Computed values

When BrCaNYb (R3m, No. 160) is calculated with r2SCAN, the ⟨V_Bader⟩(Ca) is 13.2 Å^3, the ⟨V_Bader⟩(Yb) is 16.1 Å^3, the ⟨V_Bader⟩(N) is 19.2 Å^3 and the ⟨V_Bader⟩(Br) is 30.9 Å^3.
When Hf4N2Pt (Cmcm, No. 63) is calculated with r2SCAN, the ⟨V_Bader⟩(Hf) is 13.6 Å^3, the ⟨V_Bader⟩(Pt) is 26.7 Å^3 and the ⟨V_Bader⟩(N) is 12.7 Å^3.
We ran r2SCAN on Al3Ga2Zn (P-1, No. 2) and found that its ⟨V_Bader⟩(Zn) is 16.2 Å^3, its ⟨V_Bader⟩(Ga) is 18.7 Å^3 and its ⟨V_Bader⟩(Al) is 14.4 Å^3.
We ran r2SCAN on CuGe2LaPd (I-4m2, No. 119) and found that its ⟨V_Bader⟩(La) is 21.6 Å^3, its ⟨V_Bader⟩(Pd) is 19.6 Å^3, its ⟨V_Bader⟩(Cu) is 14.6 Å^3 and its ⟨V_Bader⟩(Ge) is 19.2 Å^3.
When Ni4PtSn (P6/mmm, No. 191) is calculated with r2SCAN, the ⟨V_Bader⟩(Ni) is 11.2 Å^3, the ⟨V_Bader⟩(Pt) is 17.5 Å^3 and the ⟨V_Bader⟩(Sn) is 15.0 Å^3.
We ran r2SCAN on Ti2TcGa (P4/mmm) and found that its ⟨V_Bader⟩(Ti) is 10.3 Å^3, its ⟨V_Bader⟩(Tc) is 20.8 Å^3 and its ⟨V_Bader⟩(Ga) is 19.2 Å^3.
When V2FePt8 (C2/m) is calculated with r2SCAN, the ⟨V_Bader⟩(V) is 9.0 Å^3, the ⟨V_Bader⟩(Fe) is 9.8 Å^3 and the ⟨V_Bader⟩(Pt) is 16.7 Å^3.
We ran r2SCAN on Au5Ba6 (Immm, No. 71) and found that its ⟨V_Bader⟩(Ba) is 30.3 Å^3 and its ⟨V_Bader⟩(Au) is 39.7 Å^3.
When AcMnAsO6 (P312) is calculated with r²SCAN+U, the ⟨V_Bader⟩(Mn) is 6.7 Å^3, the ⟨V_Bader⟩(Ac) is 22.2 Å^3, the ⟨V_Bader⟩(As) is 5.9 Å^3 and the ⟨V_Bader⟩(O) is 13.4 Å^3.
When TlBi3O4I2 (Amm2) is calculated with r2SCAN, the ⟨V_Bader⟩(Tl) is 27.7 Å^3, the ⟨V_Bader⟩(Bi) is 21.5 Å^3, the ⟨V_Bader⟩(O) is 14.1 Å^3 and the ⟨V_Bader⟩(I) is 42.5 Å^3.
We ran r2SCAN on La3Mg2Pt3 (P63/mcm) and found that its ⟨V_Bader⟩(La) is 24.5 Å^3, its ⟨V_Bader⟩(Mg) is 7.3 Å^3 and its ⟨V_Bader⟩(Pt) is 34.3 Å^3.
We ran r2SCAN on AgGaPd6 (P4/mmm, No. 123) and found that its ⟨V_Bader⟩(Pd) is 15.6 Å^3, its ⟨V_Bader⟩(Ag) is 15.1 Å^3 and its ⟨V_Bader⟩(Ga) is 11.7 Å^3.
When BBiSe4Sr (C2/m, No. 12) is calculated with r²SCAN+rVV10, the ⟨V_Bader⟩(Sr) is 20.5 Å^3, the ⟨V_Bader⟩(Bi) is 25.8 Å^3, the ⟨V_Bader⟩(B) is 6.9 Å^3 and the ⟨V_Bader⟩(Se) is 33.2 Å^3.
We ran r²SCAN+rVV10 on SbSn2Te4 (Cmmm, No. 65) and found that its ⟨V_Bader⟩(Sn) is 24.0 Å^3, its ⟨V_Bader⟩(Sb) is 25.4 Å^3 and its ⟨V_Bader⟩(Te) is 39.4 Å^3.
We ran r2SCAN on Ag4Au4Sb (I4/mmm, No. 139) and found that its ⟨V_Bader⟩(Ag) is 16.5 Å^3, its ⟨V_Bader⟩(Au) is 19.4 Å^3 and its ⟨V_Bader⟩(Sb) is 20.7 Å^3.
We ran r²SCAN+U on Br2Cs2I4Pu (C2/m, No. 12) and found that its ⟨V_Bader⟩(Cs) is 42.1 Å^3, its ⟨V_Bader⟩(Pu) is 20.4 Å^3, its ⟨V_Bader⟩(I) is 53.2 Å^3 and its ⟨V_Bader⟩(Br) is 42.4 Å^3.
We ran r2SCAN on FeHf2Sc (Cmcm, No. 63) and found that its ⟨V_Bader⟩(Sc) is 12.8 Å^3, its ⟨V_Bader⟩(Hf) is 21.6 Å^3 and its ⟨V_Bader⟩(Fe) is 23.1 Å^3.
We ran r2SCAN on AlNi2Y2 (C2/c, No. 15) and found that its ⟨V_Bader⟩(Y) is 16.2 Å^3, its ⟨V_Bader⟩(Ni) is 22.0 Å^3 and its ⟨V_Bader⟩(Al) is 17.0 Å^3.
When YAcPuO6 (P-31c) is calculated with r²SCAN+U, the ⟨V_Bader⟩(Y) is 12.8 Å^3, the ⟨V_Bader⟩(Ac) is 23.4 Å^3, the ⟨V_Bader⟩(Pu) is 13.9 Å^3 and the ⟨V_Bader⟩(O) is 16.5 Å^3.
When MgNi2Zr2 (P4/mbm, No. 127) is calculated with r2SCAN, the ⟨V_Bader⟩(Mg) is 7.0 Å^3, the ⟨V_Bader⟩(Zr) is 16.4 Å^3 and the ⟨V_Bader⟩(Ni) is 22.8 Å^3.
We ran r²SCAN+U on Ba3Fe2RuO9 (P-3m1) and found that its ⟨V_Bader⟩(Ba) is 20.7 Å^3, its ⟨V_Bader⟩(Fe) is 7.7 Å^3, its ⟨V_Bader⟩(Ru) is 9.3 Å^3 and its ⟨V_Bader⟩(O) is 12.1 Å^3.
When CeCu2LiP2 (P-3m1, No. 164) is calculated with r2SCAN, the ⟨V_Bader⟩(Li) is 3.1 Å^3, the ⟨V_Bader⟩(Ce) is 20.0 Å^3, the ⟨V_Bader⟩(Cu) is 13.9 Å^3 and the ⟨V_Bader⟩(P) is 22.0 Å^3.
We ran r2SCAN on Ge4Ir2Pt (C2/m, No. 12) and found that its ⟨V_Bader⟩(Ir) is 20.1 Å^3, its ⟨V_Bader⟩(Pt) is 20.5 Å^3 and its ⟨V_Bader⟩(Ge) is 16.1 Å^3.
We ran r2SCAN on Co2InTi (Fm-3m, No. 225) and found that its ⟨V_Bader⟩(Co) is 14.7 Å^3, its ⟨V_Bader⟩(Ti) is 10.1 Å^3 and its ⟨V_Bader⟩(In) is 16.5 Å^3.
We ran r2SCAN on Cr2GdNaO8 (I-4m2, No. 119) and found that its ⟨V_Bader⟩(Na) is 7.8 Å^3, its ⟨V_Bader⟩(Gd) is 14.1 Å^3, its ⟨V_Bader⟩(Cr) is 7.0 Å^3 and its ⟨V_Bader⟩(O) is 15.7 Å^3.
We ran r2SCAN on Rh5Zn2SnB2 (P4/mbm) and found that its ⟨V_Bader⟩(Rh) is 15.9 Å^3, its ⟨V_Bader⟩(Zn) is 11.7 Å^3, its ⟨V_Bader⟩(Sn) is 14.7 Å^3 and its ⟨V_Bader⟩(B) is 6.8 Å^3.
When Cs2I6O18Sn (R-3, No. 148) is calculated with r2SCAN, the ⟨V_Bader⟩(Cs) is 32.9 Å^3, the ⟨V_Bader⟩(Sn) is 9.8 Å^3, the ⟨V_Bader⟩(I) is 17.4 Å^3 and the ⟨V_Bader⟩(O) is 16.2 Å^3.
When AgF6Zn2 (P4_2/mnm, No. 136) is calculated with r2SCAN, the ⟨V_Bader⟩(Ag) is 15.0 Å^3, the ⟨V_Bader⟩(Zn) is 8.7 Å^3 and the ⟨V_Bader⟩(F) is 13.3 Å^3.
We ran r2SCAN on SrCaMg (I4mm) and found that its ⟨V_Bader⟩(Sr) is 29.1 Å^3, its ⟨V_Bader⟩(Ca) is 30.0 Å^3 and its ⟨V_Bader⟩(Mg) is 58.9 Å^3.
We ran r2SCAN on AuMn4Pd15 (P4/mmm, No. 123) and found that its ⟨V_Bader⟩(Mn) is 10.8 Å^3, its ⟨V_Bader⟩(Pd) is 16.0 Å^3 and its ⟨V_Bader⟩(Au) is 17.2 Å^3.
We ran r2SCAN on BIrNi (Fdd2, No. 43) and found that its ⟨V_Bader⟩(Ni) is 11.1 Å^3, its ⟨V_Bader⟩(Ir) is 15.9 Å^3 and its ⟨V_Bader⟩(B) is 6.3 Å^3.
We ran r²SCAN+rVV10 on C7H5ClO3 (P21/c) and found that its ⟨V_Bader⟩(C) is 9.1 Å^3, its ⟨V_Bader⟩(H) is 4.3 Å^3, its ⟨V_Bader⟩(O) is 16.6 Å^3 and its ⟨V_Bader⟩(Cl) is 28.7 Å^3.